Simulation summary

At the r2SCAN level, MgHfIr2 (P4/mmm) shows a Hf 5d partial density of states at the Fermi level per eV per Hf atom of 0.073 and an Ir 5d partial density of states at the Fermi level per eV per Ir atom of 0.082.
At the r2SCAN level, Y₂PdGa₆ (Fm3̄m) shows an Y 4d partial density of states at the Fermi level per eV per Y atom of 0.39, a Pd 4d partial density of states at the Fermi level per eV per Pd atom of 0.14, a Ga 4s partial density of states at the Fermi level per eV per Ga atom of 0.046 and a Ga 4p partial density of states at the Fermi level per eV per Ga atom of 0.14.
At the r2SCAN level, Fe₄NiRh (C2/m) shows a Fe 3d partial density of states at the Fermi level per eV per Fe atom of 0.72, a Ni 3d partial density of states at the Fermi level per eV per Ni atom of 0.95 and a Rh 4d partial density of states at the Fermi level per eV per Rh atom of 0.33.
According to r2SCAN, Ta2V3Si4 (P21/c) has a Ta 5d partial density of states at the Fermi level per eV per Ta atom of 0.62, a V 3d partial density of states at the Fermi level per eV per V atom of 1.22 and a Si 3p partial density of states at the Fermi level per eV per Si atom of 0.082.
According to r2SCAN, V₁₂Co₃Ni (Pmmm) has a V 3d partial density of states at the Fermi level per eV per V atom of 0.68, a Co 3d partial density of states at the Fermi level per eV per Co atom of 0.59 and a Ni 3d partial density of states at the Fermi level per eV per Ni atom of 0.84.
At the r2SCAN level, Rh2Zn4GeSi (P-6m2) shows a Rh 4d partial density of states at the Fermi level per eV per Rh atom of 0.22, a Zn 3d partial density of states at the Fermi level per eV per Zn atom of 0.007, a Ge 4s partial density of states at the Fermi level per eV per Ge atom of 0.038, a Ge 4p partial density of states at the Fermi level per eV per Ge atom of 0.29 and a Si 3p partial density of states at the Fermi level per eV per Si atom of 0.27.
At the r2SCAN level, Nb₃CrRu₂ (Cmmm) shows a Nb 4d partial density of states at the Fermi level per eV per Nb atom of 0.50, a Cr 3d partial density of states at the Fermi level per eV per Cr atom of 0.31 and a Ru 4d partial density of states at the Fermi level per eV per Ru atom of 0.39.
According to r2SCAN, ScNiBC (P4/nmm) has a Sc 3d partial density of states at the Fermi level per eV per Sc atom of 0.21, a Ni 3d partial density of states at the Fermi level per eV per Ni atom of 0.17, a B 2p partial density of states at the Fermi level per eV per B atom of 0.11 and a C 2p partial density of states at the Fermi level per eV per C atom of 0.13.
According to r2SCAN, Mg₃Pd (P6₃/mmc) has a Pd 4d partial density of states at the Fermi level per eV per Pd atom of 0.11.
At the r2SCAN level, La₄Cu₂N (C2/m) shows a La 5d partial density of states at the Fermi level per eV per La atom of 0.80, a La 4f partial density of states at the Fermi level per eV per La atom of 0.076, a Cu 3d partial density of states at the Fermi level per eV per Cu atom of 0.065 and a N 2p partial density of states at the Fermi level per eV per N atom of 0.11.
According to r2SCAN, CaScMg₆ (P6̄m2) has a Ca 3d partial density of states at the Fermi level per eV per Ca atom of 1.06 and a Sc 3d partial density of states at the Fermi level per eV per Sc atom of 2.09.
At the r2SCAN level, NiAlSi (R3̄m) shows a Ni 3d partial density of states at the Fermi level per eV per Ni atom of 0.20, an Al 3p partial density of states at the Fermi level per eV per Al atom of 0.31 and a Si 3p partial density of states at the Fermi level per eV per Si atom of 0.22.
According to r2SCAN, CuNiMnSe₄ (Imma) has a Cu 3d partial density of states at the Fermi level per eV per Cu atom of 0.26, a Ni 3d partial density of states at the Fermi level per eV per Ni atom of 0.30, a Mn 3d partial density of states at the Fermi level per eV per Mn atom of 0.31 and a Se 4p partial density of states at the Fermi level per eV per Se atom of 0.46.
At the r2SCAN level, AgAu₃In (P2₁/m) shows an Ag 4d partial density of states at the Fermi level per eV per Ag atom of 0.049, an Au 5d partial density of states at the Fermi level per eV per Au atom of 0.077, an In 5s partial density of states at the Fermi level per eV per In atom of 0.14 and an In 5p partial density of states at the Fermi level per eV per In atom of 0.35.
According to r2SCAN, Nb5SnGe2 (I4/mcm) has a Nb 4d partial density of states at the Fermi level per eV per Nb atom of 0.68, a Sn 5s partial density of states at the Fermi level per eV per Sn atom of 0.006, a Sn 5p partial density of states at the Fermi level per eV per Sn atom of 0.062, a Ge 4s partial density of states at the Fermi level per eV per Ge atom of 0.004 and a Ge 4p partial density of states at the Fermi level per eV per Ge atom of 0.089.